First-principles data

crystal, symmetry, functional, remark, result
ordered Hf₀.₂₅Ti₀.₇₅Zn₂, P3m1, r2SCAN meta-GGA, -, energy above the convex hull 0.0 meV atom⁻¹; cohesive energy Ec 2.98 eV/atom; DOS at the Fermi level 0.47 per eV per atom; band-structure Sommerfeld coefficient γ_band 3.36 mJ/(mol K²); calculated density 7.74 g/cm3; formation energy with SOC -0.294 eV/atom
Pt₉SnSb₂, P2/m, r2SCAN meta-GGA, -, energy above the convex hull 106 meV atom⁻¹; cohesive energy Ec 5.16 eV/atom; DOS at the Fermi level 0.47 per eV per atom; band-structure Sommerfeld coefficient γ_band 13.3 mJ/(mol K²); calculated density 17.53 g/cm3; formation energy with SOC -0.161 eV/atom
TiNb₂Ge₂, P4/mbm, r2SCAN meta-GGA, -, energy above the convex hull 21 meV atom⁻¹; cohesive energy Ec 5.67 eV/atom; DOS at the Fermi level 0.27 per eV per atom; band-structure Sommerfeld coefficient γ_band 3.20 mJ/(mol K²); calculated density 7.67 g/cm3
Pd₆Au₅Al, Cmmm, r2SCAN meta-GGA, -, energy above the convex hull 7 meV atom⁻¹; cohesive energy Ec 4.06 eV/atom; DOS at the Fermi level 0.27 per eV per atom; band-structure Sommerfeld coefficient γ_band 7.8 mJ/(mol K²); calculated density 14.34 g/cm3; formation energy with SOC -0.287 eV/atom
ZrIrPdCu, Pmmm, r2SCAN meta-GGA, -, energy above the convex hull 43 meV atom⁻¹; cohesive energy Ec 5.82 eV/atom; DOS at the Fermi level 0.19 per eV per atom; band-structure Sommerfeld coefficient γ_band 1.84 mJ/(mol K²); calculated density 12.37 g/cm3; formation energy with SOC -0.609 eV/atom
Fr₂PtSb, Amm2, r²SCAN+rVV10, -, energy above the convex hull 24 meV atom⁻¹; DOS at the Fermi level 0.27 per eV per atom; band-structure Sommerfeld coefficient γ_band 2.56 mJ/(mol K²); calculated density 7.66 g/cm3; formation energy with SOC -0.423 eV/atom
La₃Ag₂In₄, C2/m, r2SCAN meta-GGA, -, energy above the convex hull 6 meV atom⁻¹; cohesive energy Ec 3.61 eV/atom; DOS at the Fermi level 0.52 per eV per atom; band-structure Sommerfeld coefficient γ_band 11.07 mJ/(mol K²); calculated density 7.41 g/cm3
ordered Mg₀.₅Zn₀.₅Pt, P4/mmm, r2SCAN meta-GGA, -, energy above the convex hull 0.0 meV atom⁻¹; cohesive energy Ec 4.43 eV/atom; DOS at the Fermi level 0.22 per eV per atom; band-structure Sommerfeld coefficient γ_band 1.02 mJ/(mol K²); calculated density 13.56 g/cm3; formation energy with SOC -0.757 eV/atom
Ca₂AuSi₂, C2/m, r2SCAN meta-GGA, -, energy above the convex hull 18 meV atom⁻¹; cohesive energy Ec 4.07 eV/atom; DOS at the Fermi level 0.32 per eV per atom; band-structure Sommerfeld coefficient γ_band 3.80 mJ/(mol K²); calculated density 4.96 g/cm3; formation energy with SOC -0.701 eV/atom
RhPd₂Pt₆, C2/m, r2SCAN meta-GGA, -, energy above the convex hull 21 meV atom⁻¹; cohesive energy Ec 5.32 eV/atom; DOS at the Fermi level 1.33 per eV per atom; band-structure Sommerfeld coefficient γ_band 28.17 mJ/(mol K²); calculated density 18.15 g/cm3; formation energy with SOC -0.015 eV/atom
CaAg₂InF₈, P2/m, r2SCAN meta-GGA, -, energy above the convex hull 42 meV atom⁻¹; cohesive energy Ec 3.93 eV/atom; DOS at the Fermi level 0.25 per eV per atom; band-structure Sommerfeld coefficient γ_band 7.1 mJ/(mol K²); calculated density 5.43 g/cm3
Ca5In2Bi6, Pbam, r²SCAN+rVV10, -, energy above the convex hull 0.0 meV atom⁻¹; cohesive energy Ec 3.22 eV/atom; DOS at the Fermi level 0.17 per eV per atom; band-structure Sommerfeld coefficient γ_band 5.3 mJ/(mol K²); calculated density 6.82 g/cm3; formation energy with SOC -0.776 eV/atom
ScCuAs₂, I4/mmm, r2SCAN meta-GGA, -, energy above the convex hull 38 meV atom⁻¹; cohesive energy Ec 4.18 eV/atom; DOS at the Fermi level 0.19 per eV per atom; band-structure Sommerfeld coefficient γ_band 1.76 mJ/(mol K²); calculated density 6.33 g/cm3
YCo₂P₂, P4/nmm, r2SCAN meta-GGA, -, energy above the convex hull 43 meV atom⁻¹; cohesive energy Ec 5.06 eV/atom; DOS at the Fermi level 0.44 per eV per atom; band-structure Sommerfeld coefficient γ_band 5.15 mJ/(mol K²); calculated density 6.50 g/cm3
La₂Pt₂Cu, C2/m, r2SCAN meta-GGA, -, energy above the convex hull 64 meV atom⁻¹; cohesive energy Ec 5.58 eV/atom; DOS at the Fermi level 0.53 per eV per atom; band-structure Sommerfeld coefficient γ_band 6.30 mJ/(mol K²); calculated density 10.47 g/cm3; formation energy with SOC -0.928 eV/atom
Sr₈Mg₂Ga, C2/m, r2SCAN meta-GGA, -, energy above the convex hull 47 meV atom⁻¹; cohesive energy Ec 1.95 eV/atom; DOS at the Fermi level 0.68 per eV per atom; band-structure Sommerfeld coefficient γ_band 17.7 mJ/(mol K²); calculated density 2.83 g/cm3
Pt₂Cu₂Au₃, P1̄, r2SCAN meta-GGA, -, energy above the convex hull 79 meV atom⁻¹; cohesive energy Ec 4.23 eV/atom; DOS at the Fermi level 0.33 per eV per atom; band-structure Sommerfeld coefficient γ_band 5.39 mJ/(mol K²); calculated density 17.17 g/cm3; formation energy with SOC -0.031 eV/atom
Cu₃Zn₂, C2/m, r2SCAN meta-GGA, -, energy above the convex hull 8 meV atom⁻¹; cohesive energy Ec 3.01 eV/atom; DOS at the Fermi level 0.25 per eV per atom; band-structure Sommerfeld coefficient γ_band 2.95 mJ/(mol K²); calculated density 8.72 g/cm3
Zr3Fe8Al, R3m, r2SCAN meta-GGA, -, energy above the convex hull 13 meV atom⁻¹; cohesive energy Ec 5.03 eV/atom; DOS at the Fermi level 0.47 per eV per atom; band-structure Sommerfeld coefficient γ_band 13.3 mJ/(mol K²); calculated density 7.23 g/cm3
LiYPb₂, P4/mmm, r2SCAN meta-GGA, -, energy above the convex hull 9 meV atom⁻¹; cohesive energy Ec 3.35 eV/atom; DOS at the Fermi level 0.39 per eV per atom; band-structure Sommerfeld coefficient γ_band 3.68 mJ/(mol K²); calculated density 8.31 g/cm3; formation energy with SOC -0.544 eV/atom
IrAlSi, Amm2, r2SCAN meta-GGA, -, energy above the convex hull 79 meV atom⁻¹; cohesive energy Ec 5.79 eV/atom; DOS at the Fermi level 0.26 per eV per atom; band-structure Sommerfeld coefficient γ_band 1.83 mJ/(mol K²); calculated density 9.45 g/cm3; formation energy with SOC -0.647 eV/atom
Dy3Ir4Ge13, Pm-3n, r2SCAN meta-GGA, 4f levels left out, energy above the convex hull 59 meV atom⁻¹; DOS at the Fermi level 0.34 per eV per atom; band-structure Sommerfeld coefficient γ_band 16.0 mJ/(mol K²); calculated density 10.11 g/cm3; formation energy with SOC -0.508 eV/atom
TiTaMo, P3m1, r2SCAN meta-GGA, -, energy above the convex hull 40 meV atom⁻¹; cohesive energy Ec 6.18 eV/atom; DOS at the Fermi level 1.02 per eV per atom; band-structure Sommerfeld coefficient γ_band 7.20 mJ/(mol K²); calculated density 10.75 g/cm3; formation energy with SOC -0.095 eV/atom
SrScAu₂, Fm3̄m, r2SCAN meta-GGA, -, energy above the convex hull 231 meV atom⁻¹; cohesive energy Ec 3.78 eV/atom; DOS at the Fermi level 0.81 per eV per atom; band-structure Sommerfeld coefficient γ_band 7.68 mJ/(mol K²); calculated density 9.46 g/cm3; formation energy with SOC -0.624 eV/atom
Rh₂PdAl₃, P4/mmm, r2SCAN meta-GGA, -, energy above the convex hull 31 meV atom⁻¹; cohesive energy Ec 5.35 eV/atom; DOS at the Fermi level 0.31 per eV per atom; band-structure Sommerfeld coefficient γ_band 4.38 mJ/(mol K²); calculated density 8.01 g/cm3
MgCu₅Al₂, P4/mmm, r2SCAN meta-GGA, -, energy above the convex hull 60 meV atom⁻¹; cohesive energy Ec 3.71 eV/atom; DOS at the Fermi level 0.24 per eV per atom; band-structure Sommerfeld coefficient γ_band 4.48 mJ/(mol K²); calculated density 6.35 g/cm3
HgSn2Bi2, C2/m, r²SCAN+rVV10, -, energy above the convex hull 85 meV atom⁻¹; cohesive energy Ec 2.47 eV/atom; DOS at the Fermi level 0.48 per eV per atom; band-structure Sommerfeld coefficient γ_band 5.65 mJ/(mol K²); calculated density 9.89 g/cm3; formation energy with SOC 0.073 eV/atom
Ca2PdP2, C2/m, r2SCAN meta-GGA, -, energy above the convex hull 62 meV atom⁻¹; cohesive energy Ec 4.14 eV/atom; DOS at the Fermi level 0.21 per eV per atom; band-structure Sommerfeld coefficient γ_band 2.55 mJ/(mol K²); calculated density 4.04 g/cm3
Mn2NiPt5, Pbam, r2SCAN meta-GGA, -, energy above the convex hull 1 meV atom⁻¹; cohesive energy Ec 5.43 eV/atom; DOS at the Fermi level 0.50 per eV per atom; band-structure Sommerfeld coefficient γ_band 9.52 mJ/(mol K²); calculated density 16.47 g/cm3; formation energy with SOC -0.471 eV/atom
CaPtAl₁₁, C2/m, r2SCAN meta-GGA, -, energy above the convex hull 88 meV atom⁻¹; cohesive energy Ec 3.89 eV/atom; DOS at the Fermi level 0.37 per eV per atom; band-structure Sommerfeld coefficient γ_band 11.3 mJ/(mol K²); calculated density 3.97 g/cm3; formation energy with SOC -0.249 eV/atom
ZnNi₂O₃(O₂), C2/m, r²SCAN+U, -, energy above the convex hull 217 meV atom⁻¹; DOS at the Fermi level 0.14 per eV per atom; band-structure Sommerfeld coefficient γ_band 2.64 mJ/(mol K²); calculated density 4.22 g/cm3
La6Ru2Au, C2/m, r2SCAN meta-GGA, -, energy above the convex hull 57 meV atom⁻¹; cohesive energy Ec 4.78 eV/atom; DOS at the Fermi level 0.90 per eV per atom; band-structure Sommerfeld coefficient γ_band 18.99 mJ/(mol K²); calculated density 8.07 g/cm3; formation energy with SOC -0.384 eV/atom